{"compound": "CaYNi4", "space_group": "F-43m", "method": "r²SCAN", "remark": "the magnetic order is undecided", "total spin moment [μB per formula unit]": 0.32}
{"compound": "NdHg", "space_group": "Pm-3m", "method": "HISS", "remark": "doubtful: the run may have ended in a false, metastable or unconverged electronic or spin state", "total spin moment [μB/formula unit]": 4.17}
{"compound": "NdAl(BO3)2", "space_group": "R-3", "method": "r²SCAN", "remark": "4f moments left out", "magnetic moment per formula unit [μB]": 0.00}
{"compound": "thortveitite-type magnesium pyroarsenate", "method": "r2SCAN+rVV10", "magnetic moment per formula unit [μB]": 0.00}